Computed values

When Ca<sub>2</sub>Au<sub>3</sub>AlGe<sub>4</sub> [P-4m2] is calculated with DFT (r2SCAN), the energy above the convex hull is 86 meV/atom, the E<sub>coh</sub> is 3.83 eV per atom, the DOS at E<sub>F</sub> is 0.23 per eV per atom, the γ<sub>bare</sub> is 5.5 mJ/(mol K²), the density is 8.16 g/cm3 and the energy of formation including the spin-orbit interaction is -0.489 eV per atom. We ran DFT (r2SCAN) on Ba<sub>2</sub>Ag<sub>3</sub>Al<sub>4</sub>Ge [P-4m2] and found that its energy above the convex hull is 111 meV/atom, its E<sub>coh</sub> is 3.35 eV per atom, its DOS at E<sub>F</sub> is 0.61 per eV per atom, its γ<sub>bare</sub> is 14.3 mJ/(mol K²) and its density is 5.53 g/cm3. When WNi4 [I4/mmm] is calculated with PBEsol+DMFT, the Sommerfeld coefficient is 30.720 mJ/(mol K²). When Y<sub>4</sub>HfIn<sub>5</sub> [P4/mmm] is calculated with DFT (r2SCAN), the energy above the convex hull is 77 meV/atom, the E<sub>coh</sub> is 3.97 eV per atom, the DOS at E<sub>F</sub> is 0.44 per eV per atom, the γ<sub>bare</sub> is 10.4 mJ/(mol K²), the density is 7.22 g/cm3 and the energy of formation including the spin-orbit interaction is -0.491 eV per atom. We ran DFT (r2SCAN) on ScZr<sub>4</sub>As<sub>5</sub> [Immm] and found that its energy above the convex hull is 42 meV/atom, its E<sub>coh</sub> is 5.46 eV per atom, its DOS at E<sub>F</sub> is 0.46 per eV per atom, its γ<sub>bare</sub> is 10.8 mJ/(mol K²) and its density is 6.41 g/cm3. When MgHfAgB<sub>3</sub> [P-3m1] (element: Ag) is calculated with r²SCAN, harmonic, at constant volume, the r²SCAN-calculated harmonic lattice heat capacity C<sub>v</sub> at 298 K is 106.8 J/(mol K). We ran DFT (r2SCAN) on Ti2CoSi2 [C2/m] and found that its energy above the convex hull is 23 meV/atom, its E<sub>coh</sub> is 5.44 eV per atom, its DOS at E<sub>F</sub> is 0.47 per eV per atom, its γ<sub>bare</sub> is 5.60 mJ/(mol K²) and its density is 5.08 g/cm3. When a-Zn<sub>0.56</sub>Sn<sub>0.34</sub>W<sub>0.1</sub>O<sub>x</sub> is calculated with r²SCAN+rVV10 (remark: a learned potential made the glass), the phonon contribution to the entropy at 300 K is 2.62 k_B per atom and the ZPE is 64.5 meV/atom.